With a learned potential, harmonic, on a structure that the potential relaxed and DFT didn't, we obtain for NaNbSe2 (P63/mmc, #194) (element: Nb) a MLIP ratio of the top to the bottom of the first phonon gap (1 if gapless) of 1, a zero-point energy from a machine-learned potential of 35.0 meV per atom, a harmonic lattice entropy at 298 K from ML force field phonons of 120.4 J/(mol K), a Nb phonon band center (MLIP) of 214 cm⁻¹ and a √⟨u²⟩ per Cartesian direction for Nb at T = 298 K (machine-learned force field) of 0.066 Å.
With PET-MAD, harmonic (on a structure that the potential relaxed and DFT didn't), we obtain for K3Ba2Bi2H (I-4m2, #119) (element: Ba) a MLIP ratio of the top to the bottom of the first phonon gap (1 if gapless) of 3.03, a zero-point energy from a machine-learned potential of 29.7 meV per atom, a harmonic lattice entropy at 298 K from ML force field phonons of 368.0 J/(mol K), a MLIP harmonic CV(298 K) of 182.4 J/(mol K), a Ba phonon band center (MLIP) of 61 cm⁻¹ and a √⟨u²⟩ per Cartesian direction for Ba at T = 298 K (machine-learned force field) of 0.158 Å.
Calculations on ScReSi (P-62m, #189) with a learned potential, harmonic, on a structure that the potential relaxed and DFT didn't yield a MLIP ratio of the top to the bottom of the first phonon gap (1 if gapless) of 1.07, a zero-point energy from a machine-learned potential of 44.1 meV per atom and a harmonic lattice entropy at 298 K from ML force field phonons of 78.0 J/(mol K).
Calculations on Li2GeWO6 (R3, #146) with a learned potential, harmonic, on a structure that the potential relaxed and DFT didn't yield a MLIP ratio of the top to the bottom of the first phonon gap (1 if gapless) of 1.06, a zero-point energy from a machine-learned potential of 76.5 meV per atom and a harmonic lattice entropy at 298 K from ML force field phonons of 156 J/(mol K).
With a learned potential, harmonic, on a structure that the potential relaxed and DFT didn't, we obtain for LiCoAs (Pnma, #62) (element: Li) a MLIP ratio of the top to the bottom of the first phonon gap (1 if gapless) of 1, a zero-point energy from a machine-learned potential of 44.8 meV per atom, a harmonic lattice entropy at 298 K from ML force field phonons of 75.3 J/(mol K), a Li phonon band center (MLIP) of 322 cm⁻¹ and a √⟨u²⟩ per Cartesian direction for Li at T = 298 K (machine-learned force field) of 0.121 Å.
Calculations on GdRuH3 (Pm-3m, #221) (element: H) with a learned potential, harmonic, on a structure that the potential relaxed and DFT didn't yield a MLIP ratio of the top to the bottom of the first phonon gap (1 if gapless) of 2.61, a zero-point energy from a machine-learned potential of 109.0 meV per atom, a harmonic lattice entropy at 298 K from ML force field phonons of 94.5 J/(mol K), a H phonon band center (MLIP) of 901 cm⁻¹ and a √⟨u²⟩ per Cartesian direction for H at T = 298 K (machine-learned force field) of 0.165 Å.
Calculations on NaNbV2O8 (C2/m) with a learned potential, harmonic, on a structure that the potential relaxed and DFT didn't yield a MLIP ratio of the top to the bottom of the first phonon gap (1 if gapless) of 1.22, a zero-point energy from a machine-learned potential of 70.4 meV per atom and a harmonic lattice entropy at 298 K from ML force field phonons of 254 J/(mol K).
Calculations on Mg3Zr2N3 (I4/mmm, #139) with PET-MAD, harmonic (on a structure that the potential relaxed and DFT didn't) yield a MLIP ratio of the top to the bottom of the first phonon gap (1 if gapless) of 1, a zero-point energy from a machine-learned potential of 57.6 meV per atom, a harmonic lattice entropy at 298 K from ML force field phonons of 160.8 J/(mol K) and a MLIP harmonic CV(298 K) of 163.2 J/(mol K).
Calculations on RbGaO2 (Cmce, #64) with PET-MAD, harmonic (on a structure that the potential relaxed and DFT didn't) yield a MLIP ratio of the top to the bottom of the first phonon gap (1 if gapless) of 1.24, a zero-point energy from a machine-learned potential of 53.7 meV per atom, a harmonic lattice entropy at 298 K from ML force field phonons of 112.4 J/(mol K) and a MLIP harmonic CV(298 K) of 81.6 J/(mol K).
With PET-MAD, harmonic (on a structure that the potential relaxed and DFT didn't), we obtain for TaH (Cccm) (element: H) a MLIP ratio of the top to the bottom of the first phonon gap (1 if gapless) of 5.47, a zero-point energy from a machine-learned potential of 138.6 meV per atom, a harmonic lattice entropy at 298 K from ML force field phonons of 40.0 J/(mol K), a MLIP harmonic CV(298 K) of 26.0 J/(mol K), a H phonon band center (MLIP) of 1366 cm⁻¹ and a √⟨u²⟩ per Cartesian direction for H at T = 298 K (machine-learned force field) of 0.124 Å.
With a learned potential, harmonic, on a structure that the potential relaxed and DFT didn't, we obtain for TaMoRuSb (P4/nmm, #129) (element: Sb) a MLIP ratio of the top to the bottom of the first phonon gap (1 if gapless) of 1, a zero-point energy from a machine-learned potential of 29.2 meV per atom, a harmonic lattice entropy at 298 K from ML force field phonons of 137.2 J/(mol K), a Sb phonon band center (MLIP) of 159 cm⁻¹ and a √⟨u²⟩ per Cartesian direction for Sb at T = 298 K (machine-learned force field) of 0.062 Å.
With a learned potential, harmonic, on a structure that the potential relaxed and DFT didn't, we obtain for CsIrCl6 (R-3, #148) (element: Cs) a MLIP ratio of the top to the bottom of the first phonon gap (1 if gapless) of 1.35, a zero-point energy from a machine-learned potential of 30.8 meV per atom, a harmonic lattice entropy at 298 K from ML force field phonons of 303.2 J/(mol K), a Cs phonon band center (MLIP) of 55 cm⁻¹ and a √⟨u²⟩ per Cartesian direction for Cs at T = 298 K (machine-learned force field) of 0.171 Å.